DFT results

At the hybrid DFT (HSE06) level, Cr1 O7 Sb1 Y2 (#74) shows an electronic part of the relative permittivity (ε$_{el}$) of 4.08, a refractive index of 2.02, a birefringence magnitude of 0.046, a reflectance R (hν < E$_g$) of 0.114 and an electronic polarizability α$_e$ of 16.0 Å³ per formula unit.
According to DFT (r2SCAN), La2Pt2O7 (Fd-3m) has an effective LO phonon energy ħω_LO of 40 meV.
According to DFT (r2SCAN), Cu1 Hf1 Se3 Tl1 (#63) has a thallium phonon band centre of 38 cm-1, a copper phonon band centre of 123 cm-1, a hafnium phonon band centre of 96 cm-1 and a selenium phonon band centre of 147 cm-1.
According to r2SCAN+rVV10, Bi2 Ca1 Mg2 (#164) has a per cent change in a-axis length for a unit-cell volume change of 1 per cent of 0.31 and a percentage lattice strain Δc/c at 1% volume dilatation of 0.39.